DFT results

[TPSS] Rb3MnO4 (I-42m, No. 121): theoretical E_gap = 1.66 eV
[r²SCAN+rVV10] Nb2CuSi2 (Immm): ΔHf = -0.57 eV atom⁻¹
[r²SCAN] NaSr3RuO6 (R-3c, No. 167), calculated at 600 K: phonon frequency below which 50% of the heat is carried = 64 cm^-1, phonon frequency below which 90% of the heat is carried = 173 cm^-1
[r²SCAN+rVV10] (013)-oriented Ca2PO3N surface (Pnma, No. 62): surface energy γ = 1.28 J m-2
[HSE] Rb2YbBr4 (I4/mmm, No. 139): theoretical minimum direct energy gap = 2.66 eV, theoretical band gap in the presence of spin-orbit coupling = 2.04 eV, theoretical Eg^dir (with SOC) = 2.04 eV
[r²SCAN] LaRh3In2 (P6/mmm, No. 191): mean Bader atomic volume of lanthanum = 23.5 Å3, mean Bader atomic volume of rhodium = 20.0 Å3, mean Bader atomic volume of indium = 20.4 Å3
[r²SCAN] Ga3Al5 (Cmmm, No. 65): color coordinate L* = 97, color coordinate a* = 0.00, color parameter b* = 0.00, CIE 1976 a,b chroma = 0.00
[r²SCAN] Cs2CrTe3O12 (R-3m, No. 166): magnitude of the Cr quadrupole coupling constant = 26.4 MHz, highest pure quadrupole resonance frequency of chromium = 14.1 MHz, EFG Vzz (Te) = -22.0 ×10²¹ V/m², tellurium electric field gradient (EFG) asymmetry parameter = 0.15
[r²SCAN] Co2Ni5Pt2 (C2/m, No. 12): EFG Vzz (Co) = -4.71 ×10²¹ V/m², cobalt electric field gradient (EFG) asymmetry parameter = 0.21, magnitude of the Co quadrupole coupling constant = 47.8 MHz, highest pure quadrupole resonance frequency of cobalt = 10.2 MHz
[r²SCAN with HSE06's shift] a-Ge30Si30Se40 (at.%) (remark: a learned potential made the glass): n at 1550 nm = 3.120
[r²SCAN] Ba5Au2Sn (I4/mcm): theoretical E_gap = 0.00 eV
[r²SCAN + SOC] Bi2Mo3O12 (P2_1/c, No. 14), negative charge carriers (e⁻): thermopower at 300 K for a doping level of 1e+18 cm⁻³ = -632 uV/K, thermopower at 300 K for a doping level of 1e+19 cm⁻³ = -435 uV/K, thermopower at 300 K for a doping level of 1e+20 cm⁻³ = -242 uV/K, thermopower at 300 K for a doping level of 1e+21 cm⁻³ = -78 uV/K
[r²SCAN] Ce6Mg23As (Fm-3m): magnetic moment = 0.27 μ_B/atom
[r²SCAN with HSE06 band edges] LaSi/ZnS(110) contact (remark: this method failed a lab check: a barrier's change between two contacts on one III–V crystal; this method failed a lab check: a barrier's change between two nitrides or other such compounds on Si or Ge): n-type SBH = 0.86 eV, p-type SBH = 2.50 eV
[r²SCAN] SrAgAu2Al2 (P-3m1, No. 164): EFG Vzz (Al) = 1.62 ×10²¹ V/m², aluminum electric field gradient (EFG) asymmetry parameter = 0.00, magnitude of the Al quadrupole coupling constant = 5.75 MHz, highest pure quadrupole resonance frequency of aluminum = 1.72 MHz
[r²SCAN] Ti5Ir (Cmmm, No. 65): logarithmic volume derivative of the magnetic moment = 2.07, bulk modulus −V(∂P/∂V) = 137 GPa
[r²SCAN] Pd6Pt2Al (P4_2/mnm, No. 136): EFG Vzz (Al) = 0.57 ×10²¹ V/m², aluminum electric field gradient (EFG) asymmetry parameter = 0.23, magnitude of the Al quadrupole coupling constant = 2.04 MHz, highest pure quadrupole resonance frequency of aluminum = 0.604 MHz
[MACE-MPA-0 (machine-learned potential)] MoFe3Si2 (P4/mmm, No. 123): ΔHf = -0.34 eV atom⁻¹
[r²SCAN] Sc3Mg2Zr (P4/mmm, No. 123): interband imaginary permittivity ε″ at 0.5 eV = 59, interband imaginary permittivity ε″ at 0.75 eV = 50, interband imaginary permittivity ε″ at 1 eV = 38, interband imaginary permittivity ε″ at 1.25 eV = 26, interband imaginary permittivity ε″ at 1.5 eV = 20, interband imaginary permittivity ε″ at 2 eV = 16
[r²SCAN+rVV10] AsTe (P-1, No. 2): elastic stiffness C44 = 4.9 GPa, elastic stiffness C55 = 10.8 GPa, elastic stiffness C66 = 19.1 GPa, elastic stiffness C14 = -2.8 GPa, elastic stiffness C15 = -2.3 GPa, elastic stiffness C16 = -2.5 GPa
[r²SCAN] SrIrSi (P2_13, No. 198): Drude plasma frequency = 3.52 eV, rms band velocity at the Fermi level = 3.79 ×10⁵ m/s, ρ·λ = 17.4 ×10⁻¹⁶ Ω m²
[r²SCAN+rVV10] C6H18N2O6S2Zn (C2/c, No. 15): conduction-band effective mass at 2° from the a axis = 2.0 m0, electron effective mass along [010] = 8.3 m0, electron effective mass me* at 2° from the (001) normal = 12 m0
[HLE17] Ag2Cu (P4/mmm, No. 123), neutral Ag on the Cu site, 24 atoms/cell: DOS within ~0.4 eV of EF = 0.244 states/eV per atom
[HSE] CaMgRe2O6 (Pmc2_1, No. 26): atomic volume = 11.1 Å^3/atom